| Formula | Symmetry | Functional | Wavelength of the reflectance dip [nm] | Reflectance at the dip [%] |
|---|---|---|---|---|
| Zr6ZnIn5 | Cmmm | DFT-r2SCAN | 530 | 44 |
| La2Pt4AuAl3 | P-4m2 | DFT-r2SCAN | 460 | 39 |